Simulation summary

compound & symmetry & method & DOS within ~0.2 eV of E$_F$ [states/eV per atom] & average Fermi velocity [10⁵ m/s] & orientationally averaged unscreened plasma frequency [eV] & unscreened plasma energy in the basal plane [eV] & intraband plasma energy for polarisation parallel to the c axis [eV] & product of resistivity and electron mean free path, averaged over directions [10⁻¹⁶ Ω m²] \\
\hline
tetragonal Nb$_2$Ga & I4/mmm & GGA-PBEsol & 0.983 & 2.895 & 4.185 & 3.518 & 5.272 & 9.720 \\